{"formula": "L12 CrPt3", "sg": "No. 221", "xc": "DFT (PBEsol)", "remark": "doubtful", "Fermi velocity averaged over the Fermi surface [10⁵ m/s]": 2.990}
{"formula": "TaNi2Te3", "sg": "No. 11", "xc": "r2SCAN+rVV10", "average volume per atom [A^3/atom]": 23}
{"formula": "spinel dicobalt titanate", "sg": "No. 227", "xc": "hybrid DFT (HSE06)", "formation enthalpy [eV/atom]": -2.2, "measured": "formation enthalpy = -1447 kJ/mol (298 K)"}
{"formula": "WHfN2", "sg": "No. 187", "case": "in the WMoN2 lattice", "xc": "DFT (r2SCAN)", "remark": "doubtful", "phonon contribution to the basal-plane electrical resistivity at 300 K [uOhm cm]": 17.86, "c-axis resistivity due to electron-phonon scattering at 300 K [uOhm cm]": 163.1, "electron-phonon coupling constant λ": 0.130, "mean free path le of conduction electrons at 300 K [nm]": 18.02}